With r2SCAN meta-GGA, we obtain for La3Mg2Ni4 (C2/m) a states at the Fermi level of 0.53 per eV per atom.